Computed values

Sr2Pd6GaP (R-3m) | r2SCAN | E above hull 38 meV per atom | cohesive energy of the solid 4.19 eV atom⁻¹ | electronic DOS g(E_F) 0.07 per eV per atom | bare Sommerfeld coefficient 1.7 mJ/(mol K²) | density ρ 7.47 g/cm³
hexagonal PdAcP (P-6m2) | r2SCAN | E above hull 12 meV per atom | cohesive energy of the solid 5.04 eV atom⁻¹ | electronic DOS g(E_F) 0.23 per eV per atom | bare Sommerfeld coefficient 1.65 mJ/(mol K²) | density ρ 8.83 g/cm³ | heat of formation with spin-orbit effects included -1.371 eV atom⁻¹
Pd7BiP2 (I4/mmm) | r2SCAN | E above hull 46 meV per atom | cohesive energy of the solid 4.20 eV atom⁻¹ | electronic DOS g(E_F) 0.49 per eV per atom | bare Sommerfeld coefficient 11.5 mJ/(mol K²) | density ρ 10.48 g/cm³ | heat of formation with spin-orbit effects included -0.398 eV atom⁻¹
monoclinic Sc6BiSe3 (P21/m) | r2SCAN | E above hull 100 meV per atom | cohesive energy of the solid 4.60 eV atom⁻¹ | electronic DOS g(E_F) 0.64 per eV per atom | bare Sommerfeld coefficient 15.2 mJ/(mol K²) | density ρ 5.23 g/cm³ | heat of formation with spin-orbit effects included -1.190 eV atom⁻¹
hexagonal InLaSr (P63/mmc) | r2SCAN | E above hull 0.0 meV per atom | cohesive energy of the solid 3.21 eV atom⁻¹ | electronic DOS g(E_F) 0.12 per eV per atom | bare Sommerfeld coefficient 0.81 mJ/(mol K²) | density ρ 5.44 g/cm³
Ba3Ir2Si4 (C2/m) | r2SCAN | E above hull 82 meV per atom | cohesive energy of the solid 5.02 eV atom⁻¹ | electronic DOS g(E_F) 0.71 per eV per atom | bare Sommerfeld coefficient 14.94 mJ/(mol K²) | density ρ 6.74 g/cm³ | heat of formation with spin-orbit effects included -0.684 eV atom⁻¹
orthorhombic Al6Ag5Y3 (Immm) | r2SCAN | E above hull 52 meV per atom | cohesive energy of the solid 3.82 eV atom⁻¹ | electronic DOS g(E_F) 0.39 per eV per atom | bare Sommerfeld coefficient 13.0 mJ/(mol K²) | density ρ 5.90 g/cm³
tetragonal RuNi3Y2Si4 (P-4m2) | r2SCAN | E above hull 0.0 meV per atom | cohesive energy of the solid 5.62 eV atom⁻¹ | electronic DOS g(E_F) 0.32 per eV per atom | bare Sommerfeld coefficient 7.6 mJ/(mol K²) | density ρ 6.27 g/cm³
orthorhombic FeMnSi (Pnma) | r2SCAN | E above hull 0.0 meV per atom | cohesive energy of the solid 4.54 eV atom⁻¹ | electronic DOS g(E_F) 0.29 per eV per atom | bare Sommerfeld coefficient 2.04 mJ/(mol K²) | density ρ 6.28 g/cm³
NbCo2Zn (P4/mmm) | r2SCAN | E above hull 113 meV per atom | cohesive energy of the solid 4.41 eV atom⁻¹ | electronic DOS g(E_F) 0.49 per eV per atom | bare Sommerfeld coefficient 4.64 mJ/(mol K²) | density ρ 8.70 g/cm³
Ba2Au3Bi5 (Ibam) | r2SCAN+rVV10 | E above hull 74 meV per atom | cohesive energy of the solid 3.35 eV atom⁻¹ | electronic DOS g(E_F) 0.47 per eV per atom | bare Sommerfeld coefficient 11.1 mJ/(mol K²) | density ρ 10.31 g/cm³ | heat of formation with spin-orbit effects included -0.477 eV atom⁻¹
cubic RuNiY2 (Fm-3m) | r2SCAN | E above hull 13 meV per atom | cohesive energy of the solid 5.14 eV atom⁻¹ | electronic DOS g(E_F) 0.35 per eV per atom | bare Sommerfeld coefficient 3.32 mJ/(mol K²) | density ρ 7.20 g/cm³
orthorhombic Ga6Ni6Zr (Immm) | r2SCAN | E above hull 13 meV per atom | cohesive energy of the solid 4.36 eV atom⁻¹ | electronic DOS g(E_F) 0.54 per eV per atom | bare Sommerfeld coefficient 16.6 mJ/(mol K²) | density ρ 8.44 g/cm³
monoclinic Pu3AuNa4S8 (C2/m) | r2SCAN | E above hull 65 meV per atom | cohesive energy of the solid 4.13 eV atom⁻¹ | electronic DOS g(E_F) 0.35 per eV per atom | bare Sommerfeld coefficient 13.3 mJ/(mol K²) | density ρ 5.73 g/cm³ | heat of formation with spin-orbit effects included -1.555 eV atom⁻¹
monoclinic RhCoAc2O6 (P21/c) | r2SCAN+U | E above hull 0.0 meV per atom | electronic DOS g(E_F) 0.18 per eV per atom | bare Sommerfeld coefficient 4.2 mJ/(mol K²) | density ρ 9.14 g/cm³ | heat of formation with spin-orbit effects included -2.514 eV atom⁻¹
monoclinic Ga4Cu2Mg3 (C2/m) | r2SCAN | E above hull 50 meV per atom | cohesive energy of the solid 2.85 eV atom⁻¹ | electronic DOS g(E_F) 0.28 per eV per atom | bare Sommerfeld coefficient 6.03 mJ/(mol K²) | density ρ 5.26 g/cm³